wurtzite CdSe (space group No. 186) / DFT-PBEsol / lowest optical phonon at the zone centre (negative if imaginary) 32.97 cm⁻¹
Ni3Ge2 (space group No. 166) / DFT-r2SCAN / bulk modulus 163 GPa
RbSiH2 (space group No. 5) / r2SCAN+D3(BJ)-ATM / volume 23 Å³/atom
AuRuF7 (space group No. 12) / r2SCAN+rVV10 / largest atomic moment 1.53 μB / magnetisation 0.00 T / lead of parallel spins over the best other order -2 meV per magnetic atom